AgLi3Ge2O6 (space group P21) / GGA-PBEsol / heat of formation -1.64 eV/atom
CuRhTi (space group Cmcm) / PET-OMat-S (machine-learned potential) / heat of formation -0.45 eV/atom
SnZn16Hg7Mg8S32 (space group P-42m) / r²SCANh / heat of formation -0.96 eV/atom
Al4Ir6VTa (space group I4/mmm) / SOGGA / heat of formation -0.81 eV/atom